With an independent-particle absorption spectrum (r²SCAN, shifted to G0W0's gap), we obtain for Ca3MoO6 [P2_1/c] (remark: by direct transitions alone, 0.27 eV above the indirect gap) an E(α = 1 μm⁻¹) of 4.54 eV.
With r²SCAN with independent particles and HSE06's gap, where absorption reaches 1 per μm, we obtain for Cd2Ge7O16 [P-4b2] (gap: HSE06, wavelength: 589, thickness: 500) (remark: by direct transitions alone, 0.12 eV above the indirect gap) an E(α = 1 μm⁻¹) of 4.43 eV.
With r²SCAN+rVV10 with independent particles and HSE06's gap, where absorption reaches 1 per μm, we obtain for HgIn4P4S [Cm] an E(α = 1 μm⁻¹) of 1.34 eV.